cubic Zr6PtCu (space group Pm-3) | MACE-MPA-0 (machine-learned potential) | lowest optical phonon at the zone centre (negative if imaginary): 58.53 cm⁻¹